Simulation summary

| compound | symmetry | functional | result |
|---|---|---|---|
| cadmium orthoborate | R-3c, rhombohedral | DFT (r2SCAN) | unit-cell volume (hexagonal axes) 747.1 Å³; number of formula units Z 6 |
| SrB2O3F2 | P31m, trigonal | DFT (r2SCAN) | unit-cell volume (Z = 1) 78.72 Å³ |
| ZrWTc2 | Fm-3m, cubic | DFT (r2SCAN) | conventional cell volume 258.4 Å³; number of atoms in the cell 16; volume per atom 16.15 Å³ |
| TiAg | P-6m2, hexagonal | EAM (force field) | unit cell volume (Z = 1) 35.34 Å³ |